Calculated properties

According to r2SCAN+rVV10, the cobalt monosilicide (110)/dimolybdenum boride (101) interface has a work per unit area to separate the interface into two free surfaces of 4.38 J m⁻², a smallest cross-interface atomic separation of 2.09 Å and a contact potential V_c of 0.98 eV.

According to r2SCAN+rVV10, the gallium antimonide (100)/Cu2CdSnTe4(001) interface has a work per unit area to separate the interface into two free surfaces of 1.04 J m⁻², a smallest cross-interface atomic separation of 2.52 Å and an interfacial dipole shift of 0.322 eV.

At the r2SCAN+rVV10 level, the dititanium oxide (0001)/indium arsenide (111)A interface (remark: this method failed a lab check: work of separation) shows a work per unit area to separate the interface into two free surfaces of 2.93 J m⁻².

At the r2SCAN+rVV10 level, lithium(110) deposited on ε-TaN-structured tantalum nitride (10−11) (remark: this method failed its lab check) shows a reversible work per unit area to separate the interface into two free surfaces of 2.27 J m⁻², a W_ad (capped at 2γ_metal) of 1.10 J m⁻² and a wetting angle of 0 °.

At the r2SCAN+rVV10 level, silver(001) deposited on Pb-terminated lead titanate (100) (remark: this method failed a lab check: a work of adhesion's change between two substrates) shows a reversible work per unit area to separate the interface into two free surfaces of 0.700 J m⁻², a W_ad (capped at 2γ_metal) of 0.699 J m⁻² and a wetting angle of 117 °.

At the r2SCAN+rVV10 level, the nickel monoboride (010)/zinc antimonate (100) interface (remark: this method failed a lab check: work of separation) shows a work per unit area to separate the interface into two free surfaces of 1.28 J m⁻².

According to r2SCAN+rVV10, the molybdenum phosphide (0001)/Ag2GeS3(010) interface (remark: this method failed a lab check: work of separation) has a work per unit area to separate the interface into two free surfaces of 3.63 J m⁻².

According to r2SCAN+rVV10, I41/amd TaBO4(100) on P63/m Ba4Ta2O9(0001) has a work per unit area to separate the interface into two free surfaces of 0.27 J m⁻², a smallest cross-interface atomic separation of 2.88 Å and an interfacial dipole shift of 0.87 eV.